PdSi/Si(111) stack, with segregated Ir; r2SCAN with HSE06 band edges (remark: this method failed its lab check); n-type SBH: 0.59 eV; p-type SBH: 0.52 eV
NiSi2 on Si(110), with segregated S; r2SCAN with HSE06 band edges (remark: this method failed its lab check); n-type SBH: 0.29 eV; p-type SBH: 0.83 eV
tetragonal MoSi2(001)/rhombohedral MgPdF6(01-12) Schottky contact; r2SCAN+rVV10 with HSE06 band edges (remark: this method failed a lab check: a barrier's change between two metals on one substrate); n-type SBH: 0.59 eV; p-type SBH: 3.65 eV
Fm-3m TiC(100) on I-42m Ag2BaGeS4(001); r2SCAN+rVV10 with HSE06 band edges (remark: this method failed a lab check: a barrier's change between two metals on one substrate); n-type SBH: 1.08 eV; p-type SBH: 0.549 eV
Er3Si5/GaAs(001) stack; r2SCAN with HSE06 band edges (remark: this method failed a lab check: a barrier's change between two contacts on one III–V crystal; this method failed a lab check: a barrier's change between two nitrides or other such compounds on Si or Ge; 4f levels left out); n-type SBH: 0.29 eV; p-type SBH: 0.94 eV
Nb3Sn/Si(001) stack; r2SCAN with HSE06 band edges (remark: this method failed its lab check); n-type SBH: 0.29 eV; p-type SBH: 0.83 eV
In(101)–rock salt-structured MgO(001) interface; r2SCAN+rVV10 with HSE06 band edges; n-type SBH: 3.39 eV
L12 ScRh3(111)/trigonal SrMg2Bi2(0001) Schottky contact; r2SCAN+rVV10 with HSE06 band edges (remark: this method failed a lab check: a barrier's change between two metals on one substrate); n-type SBH: 0.23 eV